Simulation summary

Ag2InSbS4 in Pmn21 | r²SCAN+rVV10 | elastic constant (C11): 122 GPa | elastic constant (C12): 42.0 GPa | elastic constant (C13): 40.1 GPa | elastic constant (C22): 49.7 GPa | elastic constant (C23): 22.8 GPa | elastic constant (C33): 65.4 GPa